Simulation summary

trigonal Fr₂O₃Se (P-3m1, #164); r2SCAN+rVV10; calculated band gap E_g 4.40 eV
tetragonal Ag₂Cr (I4/mmm, #139); HSE; calculated band gap E_g 0.00 eV
cubic La₃Li₃Sb₄ (I-43d, #220); evGW@r2SCAN; calculated band gap E_g 0.45 eV
cubic Ba₂O₆SeZn (Fm-3m, #225); r²SCAN (remark: doubtful: the gap is so narrow that the bands may be crossed or inverted); calculated band gap E_g 0.14 eV
hexagonal CaPtSi₂ (P6₃/mmc, #194); HSE; calculated band gap E_g 0.00 eV
monoclinic Au₂Mg₈Pt (C2/m, #12); r²SCAN; calculated band gap E_g 0.00 eV
monoclinic Ga₂₀MnO₄₈Y₁₁ (C2, #5); r2SCANh; calculated band gap E_g 2.70 eV
cubic La₄Pb₃ (I-43d, #220); GGA-PBEsol; calculated band gap E_g 0.00 eV
triclinic C₈H₁₀ClNO (P-1, #2); evGW@r2SCAN; calculated band gap E_g 6.23 eV
triclinic C₅H₁₀N₇NaO₂ (P-1, #2); HSE; calculated band gap E_g 6.36 eV
monoclinic Br₈MnPb₂Sn (P2/m, #10); HSE; calculated band gap E_g 3.04 eV
rhombohedral AgBiO₈S₂ (R-3, #148); HSE; calculated band gap E_g 5.13 eV
orthorhombic ordered KCl₀.₂I₀.₈ (Immm, #71); MGGAC; calculated band gap E_g 5.45 eV
monoclinic Cd₂Cs₂OSe₂ (C2/m, #12); HSE; calculated band gap E_g 2.51 eV
hexagonal FeInO3 (P63/mmc); HSE; calculated band gap E_g 3.09 eV
SrAuGe (P-6m2); r²SCAN; calculated band gap E_g 0.00 eV
triclinic C₇H₅BrN₂S (P-1, #2); HSE; calculated band gap E_g 4.56 eV
orthorhombic BGaO₄Sr (Pnma, #62); HSE; calculated band gap E_g 5.44 eV
tetragonal ordered In₀.₄Ga₀.₂Al₀.₄P (I-4m2, #119); evGW@r2SCAN; calculated band gap E_g 2.20 eV
orthorhombic Pb₃SeTe₂(1 0 0) surface (Pmmn, #59), 8.9 Å thick; HSE03; calculated band gap E_g 1.24 eV
rhombohedral Ge₃Hf₂Na₄O₁₂ (R-3c, #167); HSE; calculated band gap E_g 5.53 eV
orthorhombic Cs₂F₄OTe (Cmcm, #63); HSE; calculated band gap E_g 6.66 eV
trigonal Ag₂Br₉Cs₃Pu (P-3m1, #164); r2SCAN+U; calculated band gap E_g 0.00 eV
orthorhombic AuCu₄Rh (Pmmm, #47), biaxial ε_∥ = +1.5%, (001) plane; optPBE-vdW; calculated band gap E_g 0.00 eV